crystal & space group & functional & result \\
\hline
Al$_{2}$BeSe$_{4}$ & I$\bar{4}$, #82 & HSEsol & unit-cell volume (Z = 2) 304.4 Å³ \\
SnCuAgZr & F$\bar{4}$3m, #216 & DFT-r2SCAN & unit-cell volume 290.6 Å³; number of atoms in the cell 16; volume per atom 18.16 Å³ \\
Ni$_{5}$Fe & P$\bar{6}$2m, #189 & DFT-r2SCAN & unit-cell volume (Z = 1) 64.29 Å³ \\
InScMnTe$_{3}$ & Pnma, #62 & r2SCAN+rVV10 & unit-cell volume (Z = 4) 719.8 Å³; volume per atom 29.99 Å³ \\
AuGaTe2 & I-42d & DFT-PBEsol & unit-cell volume 472.2 Å³; number of formula units Z 4 \\
Ni$_{2}$Co$_{3}$Si$_{10}$ & I4/mmm, #139 & PET-OMat-S (machine-learned potential) & unit-cell volume (Z = 2) 387.1 Å³ \\
Al$_{3}$Co$_{4}$Si & P4/mmm, #123 & DFT (LDA) & unit-cell volume (Z = 1) 85.67 Å³ \\
MnGeSe$_{3}$ & Cmcm, #63 & DFT-PBEsol & unit-cell volume (20 atoms) 401.3 Å³ \\
YCd2 & P6/mmm & DFT-r2SCAN & unit-cell volume 72.96 Å³; number of atoms in the cell 3 \\
CuTi$_{2}$Sb$_{3}$ & P$\bar{4}$m2, #115 & DFT-r2SCAN & unit-cell volume (Z = 1) 118.5 Å³ \\
LuFe4Ge2 & Pnnm & DFT-r2SCAN & unit-cell volume 204.8 Å³; number of formula units Z 2 \\
TiTa2Mo & Immm & DFT-r2SCAN & unit-cell volume 137.0 Å³; number of atoms in the cell 8 \\